First-principles data

| crystal | symmetry | functional | remark | formation energy [eV/atom] |
|---|---|---|---|---|
| tetragonal Pt2SmGe2 | P4/nmm | DFT (r2SCAN) | - | -0.98 |
| orthorhombic Al6NiIrTi4 | Imm2 | hybrid DFT (HSE06) | - | -0.57 |
| Cu5Te2F | P321 | r2SCAN+rVV10 | - | -0.37 |
| orthorhombic AlCu2Co2Ni | Imm2 | DFT (r2SCAN) | - | 0.01 |
| orthorhombic Al4RuBa | Pmma | DFT (r2SCAN) | - | -0.43 |
| tetragonal Al4Zr5Y | P4/mmm | BEEF-vdW | - | -0.31 |
| Pt6AgSb | Fm-3m | SG4 | - | -0.13 |
| orthorhombic Cu2CaO3 | Pmmn | BEEF-vdW | - | -1.43 |
| cubic AlLa3 | Pm-3m | DFT (LDA) | - | -0.20 |
| Y3Zn4Si2 | C2/m | DFT (r2SCAN) | - | -0.62 |
| rhombohedral Mn6TeO12 | R-3 | DFT (r2SCAN) | - | -1.84 |
| hexagonal HfY | P-6m2 | DFT (r2SCAN) | - | 0.20 |
| tetragonal CuFe8 | I4/mmm | DFT (r2SCAN) | - | 0.04 |
| tetragonal Ni6TaSi | P4/mmm | PET-OMat-S (machine-learned potential) | - | -0.38 |
| Ca4Pu3RuN8 | R-3m | DFT (r2SCAN) | - | -1.19 |
| rhombohedral Hf5N2 | R-3m | DFT (r2SCAN) | - | -1.14 |
| WSn2S2Se4 | P3m1 | rVV10 | - | -0.27 |
| Al2Mo5 | C2/m | DFT (PBEsol) | - | -0.11 |
| monoclinic VZrO4 | P2/c | r2SCAN+U | - | -3.15 |
| monoclinic TiHf3Pb4O12 | Pm | r2SCANh | - | -2.71 |
| tetragonal Pt2Ta | I4/mmm | MS2 | doubtful: it includes the strain energy of another functional's geometry | -0.73 |
| LiHgOCl | Pmma | r2SCAN+rVV10 | - | -1.27 |
| C5H5AuClOP | Fdd2 | r2SCAN+rVV10 | - | -0.19 |
| B2 RuV | - | DFT (LDA) | - | -0.19 |